* Zn₃MgNa₂KRbP₄ in Cm: r2SCAN+D4 volume of the unit cell 534.8 Å³, number of atoms in the cell 24
* magnesium zinc oxide Mg₃Zn₂O₅ in I4/mmm: rigid-ion Morse (force field) volume of the unit cell 186.8 Å³, number of atoms in the cell 20
* Li₃Ag intermetallic in Cmmm: PET-OMAD-S (machine-learned potential) volume of the unit cell 130.5 Å³, number of atoms in the cell 8
* BaHOBr in P6₃mc: MACE-MPA-0 (machine-learned potential) volume of the unit cell (Z = 2) 196.6 Å³
* strontium cadmium oxide Sr₅CdO₆ in Pmmm: SevenNet-l3i5 (machine-learned potential) volume of the unit cell (Z = 1) 203.4 Å³, volume per atom 16.95 Å³
* CaMg3O8 in R-3: r2SCAN volume of the unit cell (hexagonal axes, Z = 3) 366.4 Å³
* chromium boride CrB₄ in Immm: SevenNet-l3i5 (machine-learned potential) volume of the unit cell 74.34 Å³, number of atoms in the cell 10
* Co₆Ge₂Si in P6̄: PET-OMat-S (machine-learned potential) volume of the unit cell (Z = 1) 103.5 Å³, volume per atom 11.50 Å³
* gallium aluminum arsenide GaAl₂As₃ in P3m1: r2SCAN+D3(BJ)-ATM volume of the unit cell (Z = 1) 135.6 Å³
* H-form P₄O₁₀: RPBE volume of the unit cell (hexagonal axes) 1837 Å³, number of formula units Z 6
* tin lead germanide SnPbGe₂ in P4̄m2: PW91 volume of the unit cell (Z = 1) 128.7 Å³
* rubidium vanadium fluoride RbVF₃ in P6₃/mmc: r2SCAN+rVV10 volume of the unit cell (20 atoms) 297.4 Å³
* cesium vanadium fluoride CsVF₃ in R3̄m: r2SCAN+rVV10 volume of the unit cell (hexagonal axes, 60 atoms) 970.8 Å³
* filled skutterudite Ru₄KSb₁₂: r2SCAN volume of the unit cell 822.5 Å³, number of atoms in the cell 34, volume per atom 24.19 Å³
* Ta₂AsP in P6̄m2: SevenNet-0 (machine-learned potential) volume of the unit cell 66.93 Å³, number of formula units Z 1
* ScMgAl in P-62m: PBE volume of the unit cell (9 atoms) 191.1 Å³, volume per atom 21.23 Å³